First-principles data

Q: What does RPBE against the same mixture give for ThC₄ (C2/m) (compare: mixture)?
A: The RPBE energy relative to the mixture of competing phases is 118 meV per atom.

Task: estimate the r2SCAN+rVV10 result for MnBe₂P₂ (I4̄2d).
Answer: site magnetic moment (max.) 3.33 Bohr magnetons, J_s 0.00 T and min(E_non-FM) − E_FM -539.9 meV per magnetic atom